DFT results

At the r2SCAN level, Mg4SiGeO8 in P3m1 shows a theoretical bandgap of 4.80 eV.